First-principles data

According to DFT (r2SCAN), FeCoRhPt (space group I-4m2) has a formation energy per atom of -0.18 eV per atom.
At the DFT (r2SCAN) level, the cesium mercury carbide Cs2Hg3C22 (space group Cmmm) shows a formation energy per atom of -0.03 eV per atom.